Calculations on tetragonal Ag4Mg2Sr [I4/mmm, no. 139] with vdW-DF2 yield a conventional cell volume (14 atoms) of 328.0 Å³.

Calculations on LiBiAlTaO6 [P4mm] with GGA-PBE yield a conventional cell volume of 121.0 Å³ and a number of atoms in the cell of 10.

With r²SCAN, we obtain for monoclinic Ir2ScKO6 [C2/m, no. 12] a conventional cell volume of 304.6 Å³, a number of formula units Z of 2 and a volume per atom of 15.23 Å³.

With MACE-MPA-0 (machine-learned potential), we obtain for Ag3PS4 [Pmn21] a conventional cell volume (16 atoms) of 355.5 Å³ and a volume per atom of 22.22 Å³.

With r2SCAN+rVV10, we obtain for Be2CoTe3 [Imm2] a conventional cell volume (Z = 2) of 282.8 Å³ and a volume per atom of 23.57 Å³.

Calculations on cubic PuIn3Cs4Br12 [Im-3m, no. 229] with r2SCAN+U yield a conventional cell volume (Z = 2) of 1570 Å³.

Calculations on hexagonal ZnCdS2 [P6_3mc, no. 186] with WC yield a conventional cell volume of 175.0 Å³ and a number of formula units Z of 2.

Calculations on orthorhombic Ru6Ti5Zr [Immm, no. 71] with r²SCAN yield a conventional cell volume of 357.8 Å³ and a number of atoms in the cell of 24.

Calculations on NaLiV2O6 [C2/c] with PET-OMat-S (machine-learned potential) yield a conventional cell volume of 576.1 Å³, a number of formula units Z of 4 and a volume per atom of 14.40 Å³.

Calculations on hexagonal GaKGe [P6_3/mmc, no. 194] with r²SCAN yield a conventional cell volume (Z = 2) of 167.3 Å³.

Calculations on La2PtAg [P4/mmm] with TM yield a conventional cell volume (Z = 1) of 101.0 Å³ and a volume per atom of 25.24 Å³.

Calculations on tetragonal ZnSr4 [I4/m, no. 87] with GGA-PBEsol yield a conventional cell volume (10 atoms) of 418.0 Å³.

Calculations on BaTe2O6 [Cmcm] with r²SCAN yield a conventional cell volume of 530.6 Å³ and a number of atoms in the cell of 36.

With r2SCAN+U, we obtain for Li2VBr2Cl2 [Cmmm] a conventional cell volume (14 atoms) of 297.8 Å³.

With PET-OMat-S (machine-learned potential), we obtain for tetragonal NiRuSi4 [P4/mmm, no. 123] a conventional cell volume of 85.74 Å³, a number of atoms in the cell of 6 and a volume per atom of 14.29 Å³.

Calculations on alpha-cristobalite silicon dioxide with GGA-PBEsol (remark: doubtful) yield a conventional cell volume (Z = 4) of 179.5 Å³.